DFT results

Within MACE-MPA-0 (machine-learned potential), CdAs2PbO6 [R3] is found to have a unit cell volume (hexagonal axes, Z = 3) of 533.9 Å³. Cu1 Sc1 Se3 Sr1 [No. 63] was studied in HSE06, where its unit cell volume equals 547.2 Å³ and its number of atoms in the cell equals 24. Sr2Nb2O7 [C2/m] was studied in r2SCAN, where its unit cell volume (22 atoms) equals 392.5 Å³. Cd1 Ni1 Pb1 Ru1 [No. 216] was studied in LDA, where its unit cell volume (Z = 4) equals 250.8 Å³. Ba1 Ca4 P4 Sr1 [No. 12] was studied in AM05, where its unit cell volume equals 586.1 Å³, its number of atoms in the cell equals 20 and its volume per atom equals 29.30 Å³. Al1 H1 P1 Rb1 [No. 186] was studied in r2SCAN, where its unit cell volume equals 174.0 Å³ and its number of formula units Z equals 2. Within r²SCAN+rVV10, Bi1 Cs2 Na1 [No. 194] is found to have a unit cell volume of 371.7 Å³ and a number of atoms in the cell of 8. Within optB86b-vdW, Cl3 Ga1 [No. 64] is found to have a unit cell volume (32 atoms) of 861.4 Å³ and a volume per atom of 26.92 Å³. I2 Li4 Se2 Sr1 [No. 123] was studied in WC, where its unit cell volume (9 atoms) equals 249.4 Å³ and its volume per atom equals 27.71 Å³. RbOs2C6 [Fd-3m] was studied in PBEsol, where its unit cell volume equals 1374 Å³, its number of formula units Z equals 8 and its volume per atom equals 19.09 Å³. Within SevenNet-0 (machine-learned potential), NaLiTaNbO6 [R3] is found to have a unit cell volume (hexagonal axes, 30 atoms) of 354.4 Å³. Br1 I2 Na3 [No. 71] was studied in r2SCAN, where its unit cell volume (12 atoms) equals 375.3 Å³. Within vdW-DF3-opt2, B2 S3 [No. 8] is found to have a unit cell volume of 175.1 Å³, a number of atoms in the cell of 10 and a volume per atom of 17.51 Å³. orthorhombic CuGeO3 [Pmma] was studied in CHGNet 0.3.0+D3(BJ) (machine-learned potential) (remark: not the ground state), where its unit cell volume equals 117.8 Å³ and its number of atoms in the cell equals 10. Ga1 V2 [No. 139] was studied in PBEsol, where its unit cell volume equals 80.82 Å³ and its number of atoms in the cell equals 6. trigonal K2SiH6 was studied in PET-OMAD-S (machine-learned potential), where its unit cell volume equals 106.8 Å³ and its number of atoms in the cell equals 9. Within r2SCAN, H6 Ir1 Mg1 Na1 [No. 216] is found to have a unit cell volume of 317.2 Å³ and a number of formula units Z of 4. Within MACE-MPA-0 (machine-learned potential), Co3 Mo2 Rh3 [No. 6] is found to have a unit cell volume (Z = 1) of 105.1 Å³. Within PBEsol, Hf3 Nb1 Sn2 [No. 38] (remark: doubtful: it relaxed to a cell whose proportions differ from the given one's by over 8%) is found to have a unit cell volume of 245.5 Å³ and a number of atoms in the cell of 12. Within PET-OMat-S (machine-learned potential), Cd5 In3 [No. 156] (remark: doubtful: it relaxed to a cell whose proportions differ from the given one's by over 8%) is found to have a unit cell volume (Z = 1) of 200.6 Å³. Ba2 Ge1 O4 [No. 62] was studied in r2SCAN, where its unit cell volume equals 474.5 Å³ and its number of formula units Z equals 4. Within MACE-MPA-0+D3(BJ) (machine-learned potential), Al1 In5 N6 [No. 157] is found to have a unit cell volume of 176.6 Å³ and a number of atoms in the cell of 12. KCd4Sb3 [P4/mmm] was studied in HSE06, where its unit cell volume (Z = 1) equals 251.7 Å³. Within PBEsol, Cl1 Eu1 H1 [No. 129] is found to have a unit cell volume (6 atoms) of 104.0 Å³ and a volume per atom of 17.33 Å³.